| compound | space group | theory | remark | result |
|---|---|---|---|---|
| LuCuCd2Se4 | R3m | r2SCAN+rVV10 | - | average volume per atom 25.1 Å³ per atom |
| EuSi(PO4)2 | P-3, no. 147 | DFT (r2SCAN) | the magnetic order is undecided | maximum local magnetic moment 6.88 μ_B; saturation magnetic polarisation Js 0.60 T; lowest energy among non-FM spin configurations, referenced to FM 0.0 meV per magnetic atom |